First-principles data

compound & space group & system & functional & median MFP of heat-carrying phonons [nm] & median heat-carrier speed [km/s] & median τ$_{ph}$ (heat carriers) [ps] \\
\hline
C40 molybdenum disilicide & - & at 600 kelvin & DFT (r2SCAN) & 19 & 4.4 & 4.3 \\
Y$_2$ZrO$_5$ (yttrium zirconium oxide) & Pnma, no. 62 & at 300 kelvin & DFT (r2SCAN) & 37 & 3.7 & 9.3 \\